Calculated properties

| Compound | Space group | Theory | Result |
|---|---|---|---|
| MgAg6Al2 | P42/mnm | r2SCAN | Ag 4d contribution to N(EF) in states per eV per Ag atom 0.047; Al 3p contribution to N(EF) in states per eV per Al atom 0.51 |
| C13H14BrCuN3O6 | P-1, #2 | r2SCAN+rVV10 | formation energy relative to the convex hull 336 meV atom⁻¹; E_coh per atom 4.74 eV atom⁻¹; ρ_calc 2.04 g/cm³ |